Calculated properties

crystal & symmetry & functional & ρ × λ (worst axis) [×10⁻¹⁶ Ω m²] \\
\hline
Y-Co-Al compound YCoAl$_{2}$ & Cmmm & DFT (r2SCAN) & 88.0 \\